| formula | space group | case | method | remark | result |
|---|---|---|---|---|---|
| C10H6As4O4 | Fmmm | biaxial ε∥ = +1.2%, (001) plane | r2SCAN+D3(BJ) | - | density of states within about 0.4 eV of the Fermi level 0.052 states/eV per atom |
| Sc2Hf5ZrN8 | I4/mmm | - | GGA-PBEsol | - | density of states within about 0.4 eV of the Fermi level 0.282 states/eV per atom |
| AuCTi3 | Pm-3m | - | HISS | - | density of states within about 0.4 eV of the Fermi level 0.271 states/eV per atom |
| AgAu3 | Cmmm | - | GAM | doubtful | density of states within about 0.4 eV of the Fermi level 0.262 states/eV per atom |
| Ba2O6RuZr | I4/mmm | - | HSE06 hybrid DFT | - | density of states within about 0.4 eV of the Fermi level 0.011 states/eV per atom; largest spin moment on one atom 1.292 μB |
| epsilon-titanium monoxide | - | La_Ti (6-fold site), substituted fraction x = 1/18 | vdW-DF2 | - | density of states within about 0.4 eV of the Fermi level 0.185 states/eV per atom |
| Ge4Ir | P3121 | - | GGA-PBEsol | - | density of states within about 0.4 eV of the Fermi level 0.253 states/eV per atom |
| Au2Cu4PdSn5 | P3m1 | Li_Cu (site 1 of 4), substituted fraction x = 1/12 | HSE12s | - | density of states within about 0.4 eV of the Fermi level 0.327 states/eV per atom |
| CuSnTi2 | P4/mmm | neutral V_Sn, 32-atom supercell | r2SCAN+SOC | - | density of states within about 0.4 eV of the Fermi level 1.027 states/eV per atom |
| TiRh3 | Pm-3m | Mo substituting for Ti, 1 in 8 | HSE12s | - | density of states within about 0.4 eV of the Fermi level 0.487 states/eV per atom |
| GeMn2 | P63/mmc | spin-polarized, FM | GGA-PBEsol | - | density of states within about 0.4 eV of the Fermi level 0.958 states/eV per atom; spin polarisation near the Fermi level -11.92 %; largest spin moment on one atom 2.158 μB |
| TaW3 | P4/mmm | Zr substituting for Ta, 1 in 8 | HISS | - | density of states within about 0.4 eV of the Fermi level 0.346 states/eV per atom |
| LaCoSi3 | I4mm | - | TASK | - | density of states within about 0.4 eV of the Fermi level 0.320 states/eV per atom |
| Cr4BC | P4/mbm | 2 + 2 superlattice | HSE06 hybrid DFT | - | density of states within about 0.4 eV of the Fermi level 0.511 states/eV per atom |
| Cu4DyIn | F-43m | Zn_In, substituted fraction x = 1/4 | HSEsol | - | density of states within about 0.4 eV of the Fermi level 0.231 states/eV per atom; spin polarisation near the Fermi level -5.66 %; net spin moment of the cell 20.24 μB; largest spin moment on one atom 5.037 μB |
| TaAl | P63/mmc | - | r2SCAN meta-GGA | - | density of states within about 0.4 eV of the Fermi level 0.439 states/eV per atom |